First-principles data

At the DFT (r2SCAN) level, BaFe2N2 (space group Ibam) shows a cohesive energy of 4.63 eV per atom and a ρ of 5.15 g cm⁻³.

According to r2SCAN+rVV10, monoclinic I2NpS2 (space group C2/m, monoclinic) has a cohesive energy of 3.92 eV per atom, a ρ of 5.35 g cm⁻³ and a formation energy with SOC of -1.108 eV per atom.

According to r2SCAN+rVV10, AgBr7 (space group P-1) has a cohesive energy of 1.78 eV per atom and a ρ of 4.51 g cm⁻³.

At the DFT (r2SCAN) level, tetragonal As2CuU (space group P4/nmm, tetragonal) shows a cohesive energy of 4.45 eV per atom, a ρ of 9.87 g cm⁻³ and a formation energy with SOC of -0.685 eV per atom. As measured, it has a density of 10.04 g/cm³ (tetragonal).